Computed values

r²SCAN gives HfNi4As2 (P42/mnm) a states at Fermi level with spin-orbit coupling of 0.84 per eV per atom.
r²SCAN predicts that silver copper fluoride (AgCuF$_{3}$) (C2/c) has a distance to the next valence band of its spin of 0.00 eV.
r2SCAN with HSE06 band edges predicts that a cadmium vacancy in magnesium cadmium sulfide (Mg$_{4}$CdS$_{5}$) (I-4m2) has a zero phonon line (electron capture at charge -1) of 1.64 eV, a relaxation energy (electron capture at charge -1) of 0.60 eV, a mean phonon energy (electron capture at charge -1) of 32 meV, a lower bound on the Huang Rhys factor (electron capture at charge -1) of 18.7, a classical barrier to nonradiative capture (electron capture at charge -1) of 0.44 eV and an emission peak if radiative (electron capture at charge -1) of 1.03 eV.
r2SCAN+rVV10 gives C$_{8}$H$_{24}$Cl$_{2}$CuN$_{4}$O$_{8}$ (P-1) a mean electron mass of 34.00 electron masses.